compound; symmetry; method; remark; result
Sr₃GaN₃; P6₃/m, No. 176; r²SCAN+SOC; The undoped crystal's own electrons and holes change the coefficient by 10 μV/K or more up to 10¹⁹ per cm³ at 900 K, and the second set's often at heavier doping and lower temperature too. Those values, of which some even have their sign reversed, hang on the gap, and on giving electrons and holes the same relaxation time. r2SCAN usually makes a gap too narrow. HSE06 gives these bands a gap of 1.43 eV; "thermoelectric power of the undoped crystal parallel to the a axis at 600 K -732 uV/K; thermoelectric power of the undoped crystal parallel to the a axis at 900 K -487 uV/K; intrinsic Seebeck coefficient along the c axis at 600 K -120 uV/K; intrinsic Seebeck coefficient along the c axis at 900 K -110 uV/K"
AgAu₃; Cmmm, No. 65; r2SCAN meta-GGA; -; DOS at EF 0.27 per eV per atom